Calculated properties

r2SCAN gives SrCaTeSe [No. 160] a refractive indices for light polarised (across c) of 2.317 and a refractive indices for light polarised (along c) of 2.306.
r2SCAN gives MgGa₂Te₄ [No. 121] a refractive indices for light polarised (across c) of 2.869 and a refractive indices for light polarised (along c) of 2.762.
r2SCAN predicts that SrB₂Se₆ [No. 36] has a refractive indices for light polarised (along a) of 2.594, a refractive indices for light polarised (along b) of 2.317 and a refractive indices for light polarised (along c) of 2.205.